Ru4PbSi3 (ruthenium lead silicide) in R3; r2SCAN+rVV10; conventional cell volume (hexagonal axes, Z = 3) 348.9 Å³
rock salt AgF in Fm-3m; B3LYP; unit cell volume 129.1 Å³; number of atoms in the cell 8
Mo5Ge2As2 in C2/m; DFT-PBEsol; unit cell volume (18 atoms) 293.2 Å³; volume per atom 16.29 Å³
TaCuGeSi in P4/nmm; r2SCAN+SOC; unit-cell volume 115.7 Å³; number of formula units Z 2; volume per atom 14.46 Å³
AuNiSb (gold nickel antimonide) in F-43m; DFT (LDA); unit cell volume 209.6 Å³; number of formula units Z 4; volume per atom 17.47 Å³
WZr4TiN6 (tungsten zirconium titanium nitride) in P4mm; r2SCAN+D3(BJ)-ATM; unit cell volume (Z = 1) 135.3 Å³; volume per atom 11.27 Å³
ordered ZnCl1.5Br0.5 in Pmm2; rVV10; unit-cell volume 151.3 Å³; number of atoms in the cell 6; volume per atom 25.22 Å³
BiAlPAs in Pmm2; MACE-MPA-0 (machine-learned potential); unit cell volume 219.4 Å³; number of formula units Z 2
RbK2NaBr4 in P2/m; HSE12s; unit cell volume 285.4 Å³; number of formula units Z 1; volume per atom 35.67 Å³
C10H9BrN4S in P-1; r2SCAN+rVV10; volume of the unit cell (Z = 2) 545.5 Å³
NaCrP2S6 in C2/c; r2SCAN+rVV10; cell volume (40 atoms) 871.2 Å³; volume per atom 21.78 Å³
BiN2F3 in P2_1/m; r2SCAN+rVV10; cell volume V 209.9 Å³; number of formula units Z 2